First-principles data

| crystal | symmetry | theory | remark | result |
|---|---|---|---|---|
| BaHg2O2 | C2/m | DFT (r2SCAN) | - | volume of the unit cell 241.1 Å³; number of formula units Z 2; volume per atom 24.11 Å³ |
| Ta₂MoRe | Fm-3m | DFT (r2SCAN) | - | volume of the unit cell 262.2 Å³; number of formula units Z 4 |
| RbEuS₂ | R-3m | DFT (PBEsol) | - | volume of the unit cell (hexagonal axes, 12 atoms) 332.9 Å³ |
| LiNb₆Ir | Pm-3 | DFT (r2SCAN) | - | volume of the unit cell (8 atoms) 136.0 Å³ |
| Rh₄Ge₃As | Pm | DFT (r2SCAN) | - | volume of the unit cell (Z = 1) 121.8 Å³; volume per atom 15.22 Å³ |
| AlB2-type BaGa₂ | - | r2SCAN+rVV10 | - | volume of the unit cell (Z = 1) 85.14 Å³ |
| strontium zinc tungstate | I4/m | DFT (PBEsol) | - | volume of the unit cell 246.8 Å³; number of atoms in the cell 20; volume per atom 12.34 Å³ |
| Fe₂CoPd | P4/mmm | MACE-MPA-0 (machine-learned potential) | - | volume of the unit cell (Z = 1) 51.66 Å³; volume per atom 12.91 Å³ |
| Ti₂CO₂ | I-4m2 | DFT (PBEsol) | - | volume of the unit cell (10 atoms) 125.3 Å³ |
| BaSr₂SnC | P4/mmm | MACE-MPA-0 (machine-learned potential) | doubtful: it relaxed to a cell whose proportions differ from the given one's by over 8% | volume of the unit cell (Z = 1) 167.9 Å³ |
| Sr₂YPtO₆ | P2₁/c | DFT (r2SCAN) | - | volume of the unit cell 275.6 Å³; number of formula units Z 2 |
| CaLaIrRuSn₂ | Pmm2 | DFT (PBEsol) | - | volume of the unit cell (6 atoms) 141.4 Å³ |